Simulation summary

Compound	Space group	Case	Method	Result
tetragonal Nb$_{11}$ZrN	P4/mmm	spin polarization neglected	r2SCAN meta-GGA	average volume per atom 17 A^3/atom
orthorhombic CsTcO$_{4}$NCl	P2$_{1}$2$_{1}$2$_{1}$	-	r2SCAN + spin-orbit coupling	valence-band spin-splitting energy 2 meV; spin splitting Δ$_{CB}$ 29 meV